At the r2SCAN+rVV10 level, TlMn2AuTe4 (Imma) shows a cell volume of 849.3 Å³ and a number of atoms in the cell of 32. At the DFT (PBE) level, ordered PbZr$_{0.5}$Ti$_{0.5}$O$_3$ (Fm-3m) shows a cell volume (40 atoms) of 544.1 Å³ and a volume per atom of 13.60 Å³. At the DFT (PBEsol) level, RuAg$_6$Pd$_2$ (Immm) shows a cell volume (Z = 2) of 284.8 Å³. At the DFT (PBEsol) level, TaVO$_4$ (Cmmm) (remark: not the ground state) shows a cell volume (12 atoms) of 129.5 Å³. At the PET-OMat-S (machine-learned potential) level, Zr3N4 (R-3m) shows a cell volume (hexagonal axes) of 260.8 Å³ and a number of atoms in the cell of 21. According to vdW-DF3-opt1, BaMg4Ga2Pb (P4/mmm) has a cell volume (Z = 1) of 204.7 Å³. At the DFT (r2SCAN) level, Ca3SeS2 (P-3m1) shows a cell volume of 144.5 Å³ and a number of formula units Z of 1. According to r2SCAN+rVV10, MoSn2Se3Te3 (P3m1) has a cell volume of 244.1 Å³ and a number of formula units Z of 1. According to hybrid DFT (HSE06), LuNbS4 (C2/c) has a cell volume of 502.6 Å³ and a number of atoms in the cell of 24. According to rVV10, Ca3Sb2S4Te2 (R-3m) has a cell volume (hexagonal axes) of 888.9 Å³ and a number of formula units Z of 3. At the DFT (LDA) level, AlI$_2$Br (C2/m) shows a cell volume of 596.5 Å³ and a number of atoms in the cell of 16. At the DFT (PBEsol) level, Sr$_2$Ca$_3$Zn$_2$ (C2/m) shows a cell volume (Z = 2) of 486.4 Å³. At the DFT (r2SCAN) level, HfZr3C2N2 (Cmmm) shows a cell volume of 198.7 Å³ and a number of atoms in the cell of 16. According to hybrid DFT (HSE06), monazite-type strontium selenate has a cell volume (24 atoms) of 355.0 Å³. At the DFT (PBEsol) level, K3TaTe4 (I-43m) shows a cell volume (Z = 2) of 600.2 Å³. According to r2SCAN+U, ZnNiFe4O8 (F-43m) has a cell volume of 603.7 Å³ and a number of formula units Z of 4. According to DFT (r2SCAN), ordered LiTa$_{0.5}$Nb$_{0.5}$O$_3$ (R3) has a cell volume (hexagonal axes) of 315.9 Å³, a number of atoms in the cell of 30 and a volume per atom of 10.53 Å³. According to OFR2, Pd$_2$CuSn (P4/mmm) has a cell volume (Z = 1) of 60.53 Å³. At the MACE-MPA-0 (machine-learned potential) level, MnFeIn$_4$O$_8$ (F-43m) (remark: not the ground state) shows a cell volume of 769.9 Å³, a number of atoms in the cell of 56 and a volume per atom of 13.75 Å³. At the DFT (r2SCAN) level, La3YNi2 (C2/m) shows a cell volume (24 atoms) of 668.2 Å³. At the DFT (r2SCAN) level, ZrNb$_2$P (Cmcm) shows a cell volume (Z = 4) of 283.4 Å³. According to DFT (PBE), ordered SnS$_{0.5}$Se$_{0.5}$ (R-3m) has a cell volume (hexagonal axes, 12 atoms) of 316.7 Å³ and a volume per atom of 26.39 Å³. At the DFT (PBE) level, WP (tungsten phosphide) (P-6m2) shows a cell volume (2 atoms) of 29.31 Å³. At the PW91 level, PtIrPd$_2$Ge$_2$Si$_2$ (Pm) shows a cell volume of 127.6 Å³ and a number of atoms in the cell of 8.